Calculated properties

Within PBE, CoAg [P-6m2] (remark: another spin order may be lower) is found to have a magnetic moment per formula unit of 1.77 μB.
Within r2SCAN+rVV10, Sr4PtBO3N [P4/nmm] is found to have a magnetic moment per formula unit of 0.00 μB.
Within r2SCAN, SrHfTeO6 [P312] is found to have a magnetic moment per formula unit of 0.00 μB.
Fe4BeSbAs [P4/mbm] was studied in r2SCAN, where its magnetic moment per formula unit equals 9.84 μB.